With HSE, we obtain for K3Rh3TeSe5 (Cm) a unit-cell volume of 566.6 Å³ and a number of atoms in the cell of 24. With r²SCAN, we obtain for Co$_2$Fe$_6$N (No. 139) a unit-cell volume of 201.0 Å³ and a number of atoms in the cell of 18. With r²SCAN, we obtain for Pt6InAl (P4/mmm) a unit-cell volume of 123.6 Å³, a number of atoms in the cell of 8 and a volume per atom of 15.45 Å³. With GGA-PBEsol, we obtain for Fe$_5$Ge (No. 164) a unit-cell volume (6 atoms) of 66.74 Å³.